Calculated properties

## TaNS (Pmmn)
r2SCAN+rVV10 results
unit cell volume (6 atoms): 103.8 Å³

## NaCl-type CuO
LDA results
cell volume (Z = 4): 71.37 Å³
volume per atom: 8.921 Å³

## YTi2TaO8 (I-4m2)
PBEsol results
volume of the conventional unit cell (Z = 2): 294.8 Å³
volume per atom: 12.28 Å³

## FeGaRh2O6 (R3)
r2SCAN+U results
unit-cell volume (hexagonal axes): 309.6 Å³
number of formula units Z: 3

## PdNiSi2 (P2_1/m)
PBEsol results
volume of the unit cell: 106.3 Å³
number of formula units Z: 2

## Sc8SnS4 (I4/m)
r2SCAN results
conventional cell volume (Z = 2): 536.1 Å³

## Pb2TiSnO6 (Pmm2)
MACE-MPA-0 (machine-learned potential) results
cell volume (Z = 1): 137.3 Å³

## LiAgS (F-43m)
HSE06 results
unit cell volume: 214.8 Å³
number of formula units Z: 4
volume per atom: 17.90 Å³

## Au3TaSe4 (P-43m)
HSE06 results
conventional cell volume (Z = 1): 228.9 Å³

## rocksalt InN (Fm-3m)
PBE results
unit-cell volume: 103.8 Å³
number of formula units Z: 4

## K2CoI2Br2 (P-4)
r2SCAN+U results
unit-cell volume (Z = 2): 620.5 Å³

## Bi12RhTa2ReO28 (P1)
HSE06 results
cell volume: 659.1 Å³
number of atoms in the cell: 44

## MgSc2N2F2 (F-43m)
PBE results
conventional cell volume (56 atoms): 754.9 Å³

## KY2NiO4 (C2/m)
r2SCAN+U results
volume of the unit cell: 251.0 Å³
number of formula units Z: 2

## ordered Ge0.5Si2.5N4 (Pm)
CHGNet 0.3.0 (machine-learned potential) results
volume of the unit cell (14 atoms): 153.9 Å³

## FeCoNi (P3m1)
SevenNet-0 (machine-learned potential) results
cell volume V: 31.91 Å³
number of formula units Z: 1

## Ag2RhHfO5 (P1)
r2SCAN results
conventional cell volume: 929.5 Å³
number of formula units Z: 8

## Zr2P3S (P4mm)
PBEsol results
unit cell volume: 98.34 Å³
number of formula units Z: 1

## CsKO (R3m)
PBEsol results
remark: doubtful
unit cell volume (hexagonal axes): 273.3 Å³
number of formula units Z: 3

## H3Cu2O3Br (R-3m)
PBEsol results
cell volume V (hexagonal axes): 585.0 Å³
number of formula units Z: 6

## ZrWN2 (P-6m2)
MACE-MPA-0 (machine-learned potential) results
conventional cell volume: 44.23 Å³
number of atoms in the cell: 4

## YZnSn (Imma)
PBE results
conventional cell volume: 271.4 Å³
number of formula units Z: 4
volume per atom: 22.62 Å³

## BaPd2NSb (P4mm)
PET-OMat-S (machine-learned potential) results
volume of the unit cell (5 atoms): 107.8 Å³

## KCu3S2 (C2/m)
r2SCAN results
volume of the unit cell: 426.5 Å³
number of formula units Z: 4

## ZrGaAl (P-6m2)
r2SCAN results
cell volume V (3 atoms): 53.73 Å³

## Rb2Ba(CO3)2 (R-3m)
PBE0 results
cell volume V (hexagonal axes): 579.8 Å³
number of atoms in the cell: 33

## Ga4B2P4SbAs (C222)
PBEsol results
cell volume: 443.6 Å³
number of formula units Z: 2

## HoNi5Zn7 (Imm2)
r2SCAN results
conventional cell volume: 347.4 Å³
number of atoms in the cell: 26

## HfTiSn (I4mm)
r2SCAN results
unit cell volume (Z = 2): 120.0 Å³
volume per atom: 19.99 Å³

## LuScNb2O8 (Cm)
HSE06 results
volume of the unit cell (Z = 2): 340.5 Å³

## WZr4C5 (R-3m)
PBEsol results
volume of the conventional unit cell (hexagonal axes, Z = 3): 364.4 Å³
volume per atom: 12.15 Å³

## MoNb5N6 (Cmmm)
PBE results
cell volume (Z = 2): 255.1 Å³